Simulation summary

Task: estimate the DFT (r2SCAN) result for ordered CuAlSe1.75S0.25 (Imm2).
Answer: hole mass (harmonic mean over directions) 0.486 m_e

Task: estimate the r2SCAN+rVV10 result for Pt2SbTe3 (P-3m1).
Answer: permittivity at 633 nm (ε1) -1.9 and permittivity at 633 nm (ε2) 24

Q: What does r2SCANh give for Y8BiSc18N27 (P-3m1)?
A: The calculated band gap is 1.07 eV.

Q: What does DFT (r2SCAN) give for TlY(SO4)2 (C2/m)?
A: The energy above hull is 20 meV/atom, the cohesive energy is 4.95 eV/atom, the density is 3.95 g/cm³ and the formation energy with spin-orbit coupling is -2.033 eV/atom.

Q: What does r2SCAN+rVV10 shifted to the HSE06 gap give for CeSe2S (P21/m)?
A: The calculated onset above band gap is 0.11 eV, the onset of direct absorption at 10 per μm is 1.72 eV, the direct absorption at 589 nm is 24 per μm and the efficiency of an ideal solar cell 0.5 μm thick by direct absorption is 28.0 %.

Q: What does DFT (r2SCAN) give for ordered Ba0.75Sr0.25Ag (Pmm2)?
A: The reflectance (450 nm) is 46 %, the reflectance (550 nm) is 51 %, the reflectance (633 nm) is 55 % and the reflectance (650 nm) is 56 %.

Task: estimate the r2SCAN+U result for Cs2CoSiO4 (Cmc2_1).
Answer: rms displacement along one axis at 0 K (Cs) 0.046 Å, rms displacement along one axis at 0 K (Co) 0.046 Å, rms displacement along one axis at 0 K (Si) 0.046 Å and rms displacement along one axis at 0 K (O) 0.065 Å

Task: estimate the evGW0@r2SCAN result for Al2SnSe (I-42d) (+3% (110) biaxial strain, out-of-plane dimension fixed).
Answer: calculated smallest direct gap 1.471 eV